Simulation summary

Task: estimate the r2SCAN meta-GGA result for tetragonal NdNi2B2C (space group I4/mmm).
Answer: bulk modulus 184 GPa

Task: estimate the r2SCAN+rVV10 result for monoclinic TiGeTe6 (space group C2/m).
Answer: bulk modulus 25 GPa

Q: What does r2SCAN+U give for rhombohedral Cs2Mo4O13 (space group R3)?
A: The bulk modulus is 35 GPa.